{"formula": "UAsSe", "sg": "P4/nmm", "xc": "r²SCAN", "plasma frequency [eV]": 3.90, "rms Fermi velocity [×10⁵ m/s]": 5.08, "resistivity times mean free path [×10⁻¹⁶ Ω m²]": 29.1, "lowest plasma frequency [eV]": 0.41, "highest plasma frequency [eV]": 4.77, "resistivity times mean free path along best axis [×10⁻¹⁶ Ω m²]": 19.9}
{"formula": "Ca6Te5", "sg": "C2/m", "case": "T = 300 K", "xc": "r2SCAN+rVV10", "lattice thermal conductivity [W/(m K)]": 4.5, "isotopically pure lattice thermal conductivity [W/(m K)]": 4.7, "lattice thermal conductivity in 100 nm grains [W/(m K)]": 2.7, "lattice thermal diffusivity [mm²/s]": 3.8, "isochoric heat capacity [MJ/(m³ K)]": 1.19, "heat capacity weighted anharmonic linewidth percent of frequency": 1.3}
{"formula": "Na3BaSr2Sb3", "sg": "Amm2", "xc": "r2SCAN+rVV10", "mean electron effective mass [electron masses]": 0.35}
{"formula": "Ni2Si (dinickel silicide)", "case": "(100) surface slab, thickness ~8 Å, Co replacing the outermost Ni atoms", "xc": "PBEsol", "net magnetic moment [μB per atom]": 0.10}
{"formula": "Te2Se", "sg": "P63mc", "case": "Cl dopant on a Se site, at the allowed chemical potentials that minimize its formation energy", "xc": "r2SCAN+rVV10 with HSE06 band edges", "formation energy with Fermi level at valence band top (charge +1) [eV]": -0.28, "formation energy with Fermi level at valence band top (charge 0) [eV]": 0.52, "formation energy with Fermi level at valence band top (charge -1) [eV]": 1.65}
{"formula": "KTlAgCl3", "sg": "P21/m", "xc": "r2SCAN+rVV10", "hole mass (at 5° from c) [m_e]": 2.6, "hole mass (along b) [m_e]": 3.2, "hole mass (at 5° from the normal to the bc plane) [m_e]": 22}
{"formula": "G-phase Ni16Hf6Si7", "xc": "r²SCAN", "bulk modulus [GPa]": 215}
{"formula": "La2Si2O7 (lanthanum disilicate)", "sg": "P1", "case": "N dopant on an O site, 1a site at (0.56, 0.63, 0.11)", "xc": "r2SCAN with HSE06 band edges", "transition level below conduction band (+3/+2) [eV]": 5.83, "transition level above valence band (0/-1) [eV]": 2.09, "transition level below conduction band (0/-1) [eV]": 4.07}
{"formula": "L12 Pd3Pt", "xc": "PBEsol", "lowest optical phonon at the zone centre (negative if imaginary) [cm⁻¹]": 141.5}
{"formula": "GaZn2PN4", "sg": "I-4", "case": "missing Zn atom, crystallographic site 2c, frac. coords. [0, 0.5, 0.25]", "xc": "r2SCAN with HSE06 band edges", "remark": "further charges may be stable", "transition level above valence band (-1/-2) [eV]": 1.43, "transition level below conduction band (-1/-2) [eV]": 2.45}
{"formula": "SnMgCu2Te4", "sg": "I-4", "case": "Sb dopant on a Sn site, at the allowed chemical potentials that minimize its formation energy", "xc": "r2SCAN+rVV10 with HSE06 band edges", "formation energy with Fermi level at valence band top (charge +1) [eV]": 0.38, "formation energy with Fermi level at valence band top (charge 0) [eV]": 0.70, "formation energy with Fermi level at valence band top (charge -1) [eV]": 1.43}
{"formula": "Sc3La2Na", "sg": "P-3m1", "xc": "r²SCAN", "volume [Å³ per atom]": 30.5}
{"formula": "Au6Rb2Se3S", "sg": "Cm", "xc": "PBEsol", "lowest optical phonon at the zone centre (negative if imaginary) [cm⁻¹]": 21.72, "mean electronic relative permittivity": 7.276, "long-wavelength refractive index (mean over directions)": 2.697}
{"formula": "B20 nickel monosilicide", "xc": "HSE12s", "lowest optical phonon at the zone centre (negative if imaginary) [cm⁻¹]": 107.5}
{"formula": "CoZnCs6O5", "sg": "Cm", "xc": "HSE06", "calculated least direct gap [eV]": 2.84}
{"formula": "ordered Hg0.25Cd0.75Se", "sg": "P-43m", "case": "F dopant on a Se site", "xc": "r2SCAN+rVV10 with HSE06 band edges", "transition level above valence band (+1/0) [eV]": 1.06, "transition level below conduction band (+1/0) [eV]": 0.01}